1. Ba2RhPd3Ge4 in P-4m2: r2SCAN meta-GGA electric field gradient (EFG) V_zz at barium nuclei -1.93 ×10²¹ V/m², barium electric field gradient (EFG) asymmetry parameter 0.04, Ba quadrupolar coupling magnitude 11.0 MHz, maximum barium nuclear quadrupole resonance (NQR) frequency 5.51 MHz
2. MnZn2PN4 in Amm2: r2SCAN meta-GGA magnetic moment 0.0 μ_B/atom
3. C16H18 in P21/c: r2SCAN+rVV10 hull distance 107 meV/atom, atomization energy per atom 4.93 eV per atom, volumetric mass density 1.21 g/cc
4. CsHSe in P21/m: DFT (PBEsol) volume 32 Å3/atom
5. RbLiWO4 in I-4, -3.6% uniaxial strain along [001], other dimensions held: PET-OMAD-S (machine-learned potential) lowest optical phonon frequency at Γ (imaginary shown as negative) 82.57 cm^-1
6. FrCu2ICl2 in P21/m: HSE06 hybrid DFT calculated electronic band gap 3.4 eV
7. PtZnGa2 in Cmcm: r2SCAN meta-GGA volume-normalized absorption cross section of a small nanosphere in water (400–700 nm) 13 μm²/μm³, volume-normalized absorption cross section of a small nanosphere in water (700–1350 nm) 4.5 μm²/μm³
8. Ba2Ag4Ga3Ge in P-4m2: r2SCAN meta-GGA Ge quadrupolar coupling magnitude 46.1 MHz, maximum germanium nuclear quadrupole resonance (NQR) frequency 7.68 MHz